DFT results

## Ca2Lu3N4 (P-3m1)
the Boltzmann equation for a metal (on r²SCAN's electron-phonon coupling, with PBEsol's spin-orbit correction) results
r2SCAN electron mean free path at room temperature, including any spin-orbit correction: 78.8 nm
phonon contribution to the electrical resistivity at room temperature at the r2SCAN level, with any spin-orbit coupling (SOC) correction included: 9.12 μΩ-cm
r2SCAN resistivity of a square wire of width 8 nm at room temperature, including any spin-orbit correction: 36.4 μΩ-cm
Drude relaxation time at room temperature (r2SCAN, with any spin-orbit correction): 136.3 fs
resistivity anisotropy ρ_max/ρ_min (r2SCAN, with any spin-orbit correction): 190.45
phonon-limited resistivity at room temperature along the most conductive direction (r2SCAN, with any spin-orbit correction): 6.10 μΩ-cm